Calculated properties

We ran r2SCAN+rVV10 on amorphous Si71B24P5 oxide (remark: a learned potential made the glass; the cells have voids) and found that its harmonic specific heat at 500 K is 1.01 J/(g K) and its harmonic specific heat at 600 K is 1.08 J/(g K). When glassy Ge18Sb6Se76 is calculated with r2SCAN+rVV10 (remark: a learned potential made the glass), the harmonic specific heat at 100 K is 0.216 J/(g K), the harmonic specific heat at 150 K is 0.256 J/(g K), the harmonic specific heat at 200 K is 0.277 J/(g K), the harmonic specific heat at 250 K is 0.288 J/(g K), the harmonic specific heat at room temperature is 0.294 J/(g K) and the harmonic specific heat at 400 K is 0.301 J/(g K). When glassy Zn0.7In0.3O1.15 is calculated with r2SCAN+rVV10 (remark: a learned potential made the glass), the harmonic specific heat at 500 K is 0.500 J/(g K) and the harmonic specific heat at 600 K is 0.512 J/(g K). When amorphous Si51Al38P11 oxide is calculated with r2SCAN+rVV10 (remark: a learned potential made the glass), the harmonic specific heat at 500 K is 0.981 J/(g K) and the harmonic specific heat at 600 K is 1.04 J/(g K). We ran r2SCAN+rVV10 on glassy Hf0.74La0.26OxNy (N/(N+O) = 0.27) (remark: a learned potential made the glass) and found that its harmonic specific heat at 100 K is 0.123 J/(g K), its harmonic specific heat at 150 K is 0.175 J/(g K), its harmonic specific heat at 200 K is 0.215 J/(g K), its harmonic specific heat at 250 K is 0.245 J/(g K), its harmonic specific heat at room temperature is 0.266 J/(g K) and its harmonic specific heat at 400 K is 0.293 J/(g K). We ran r2SCAN+rVV10 on glassy B74N26 (3.061 g/cm3) (remark: a learned potential made the glass; the glass is under strong stress) and found that its harmonic specific heat at 500 K is 1.45 J/(g K) and its harmonic specific heat at 600 K is 1.62 J/(g K). We ran r2SCAN+rVV10 on glassy Si0.36Ca0.35Al0.29O1.505 (remark: a learned potential made the glass) and found that its harmonic specific heat at 500 K is 0.930 J/(g K) and its harmonic specific heat at 600 K is 0.977 J/(g K). We ran r2SCAN+rVV10 on amorphous Al74Si18B8 oxynitride with 34% N (remark: a learned potential made the glass) and found that its harmonic specific heat at 100 K is 0.211 J/(g K), its harmonic specific heat at 150 K is 0.380 J/(g K), its harmonic specific heat at 200 K is 0.534 J/(g K), its harmonic specific heat at 250 K is 0.663 J/(g K), its harmonic specific heat at room temperature is 0.769 J/(g K) and its harmonic specific heat at 400 K is 0.920 J/(g K). We ran r2SCAN+rVV10 on glassy Si–H (73 at.% Si and 27 at.% H, 2.068 g/cm3) (remark: a learned potential made the glass) and found that its harmonic specific heat at 500 K is 0.983 J/(g K) and its harmonic specific heat at 600 K is 1.02 J/(g K). When amorphous Hf71Ta29 oxide is calculated with r2SCAN+rVV10 (remark: a learned potential made the glass), the harmonic specific heat at 500 K is 0.326 J/(g K) and the harmonic specific heat at 600 K is 0.337 J/(g K). We ran r2SCAN+rVV10 on glassy Zr0.47Ti0.31Hf0.11Y0.11O1.945 (remark: a learned potential made the glass) and found that its harmonic specific heat at 100 K is 0.177 J/(g K), its harmonic specific heat at 150 K is 0.280 J/(g K), its harmonic specific heat at 200 K is 0.362 J/(g K), its harmonic specific heat at 250 K is 0.422 J/(g K), its harmonic specific heat at room temperature is 0.465 J/(g K) and its harmonic specific heat at 400 K is 0.521 J/(g K). We ran r2SCAN+rVV10 on glassy Se0.8Sb0.2 and found that its harmonic specific heat at 500 K is 0.281 J/(g K) and its harmonic specific heat at 600 K is 0.282 J/(g K). When glassy C0.38Si0.24B0.2N0.18 (3.048 g/cm3) is calculated with r2SCAN+rVV10 (remark: a learned potential made the glass), the harmonic specific heat at 100 K is 0.135 J/(g K), the harmonic specific heat at 150 K is 0.293 J/(g K), the harmonic specific heat at 200 K is 0.458 J/(g K), the harmonic specific heat at 250 K is 0.614 J/(g K), the harmonic specific heat at room temperature is 0.752 J/(g K) and the harmonic specific heat at 400 K is 0.971 J/(g K). We ran DFT (r2SCAN) on amorphous Co59Fe31B10 (remark: a learned potential made the glass) and found that its harmonic specific heat at 500 K is 0.449 J/(g K) and its harmonic specific heat at 600 K is 0.455 J/(g K). When glassy Si0.34Ti0.07Te0.59O2 is calculated with r2SCAN+rVV10 (remark: a learned potential made the glass), the harmonic specific heat at 500 K is 0.535 J/(g K) and the harmonic specific heat at 600 K is 0.558 J/(g K). When glassy Al0.82Si0.18OxNy (N/(N+O) = 0.5) is calculated with r2SCAN+rVV10 (remark: a learned potential made the glass), the harmonic specific heat at 100 K is 0.198 J/(g K), the harmonic specific heat at 150 K is 0.367 J/(g K), the harmonic specific heat at 200 K is 0.522 J/(g K), the harmonic specific heat at 250 K is 0.652 J/(g K), the harmonic specific heat at room temperature is 0.758 J/(g K) and the harmonic specific heat at 400 K is 0.907 J/(g K). We ran r2SCAN+rVV10 on glassy In11Se82Sn7 (remark: a learned potential made the glass) and found that its harmonic specific heat at 500 K is 0.287 J/(g K) and its harmonic specific heat at 600 K is 0.288 J/(g K). We ran r2SCAN+rVV10 on glassy Zr0.43Ta0.34Hf0.23O2.17 (remark: a learned potential made the glass) and found that its harmonic specific heat at 100 K is 0.138 J/(g K), its harmonic specific heat at 150 K is 0.208 J/(g K), its harmonic specific heat at 200 K is 0.263 J/(g K), its harmonic specific heat at 250 K is 0.305 J/(g K), its harmonic specific heat at room temperature is 0.335 J/(g K) and its harmonic specific heat at 400 K is 0.375 J/(g K). When glassy Si0.59Al0.41OxNy (N/(N+O) = 0.49) is calculated with r2SCAN+rVV10 (remark: a learned potential made the glass), the harmonic specific heat at 500 K is 0.979 J/(g K) and the harmonic specific heat at 600 K is 1.04 J/(g K). We ran r2SCAN+rVV10 on amorphous Ge13Se51Te36 (remark: a learned potential made the glass) and found that its harmonic specific heat at 100 K is 0.196 J/(g K), its harmonic specific heat at 150 K is 0.225 J/(g K), its harmonic specific heat at 200 K is 0.239 J/(g K), its harmonic specific heat at 250 K is 0.246 J/(g K), its harmonic specific heat at room temperature is 0.250 J/(g K) and its harmonic specific heat at 400 K is 0.255 J/(g K). We ran r2SCAN+rVV10 on glassy Ge28S23Se49 (remark: a learned potential made the glass) and found that its harmonic specific heat at 500 K is 0.364 J/(g K) and its harmonic specific heat at 600 K is 0.368 J/(g K). When glassy As29Ge28Se43 is calculated with r2SCAN+rVV10 (remark: a learned potential made the glass), the harmonic specific heat at 500 K is 0.321 J/(g K) and the harmonic specific heat at 600 K is 0.323 J/(g K). When amorphous Zn40Ga24Si21Sn15 oxide is calculated with r2SCAN+rVV10 (remark: a learned potential made the glass), the harmonic specific heat at 500 K is 0.595 J/(g K) and the harmonic specific heat at 600 K is 0.619 J/(g K). We ran r2SCAN+rVV10 on glassy Hf0.59Si0.41OxNy (N/(N+O) = 0.33) (remark: a learned potential made the glass) and found that its harmonic specific heat at 500 K is 0.399 J/(g K) and its harmonic specific heat at 600 K is 0.418 J/(g K).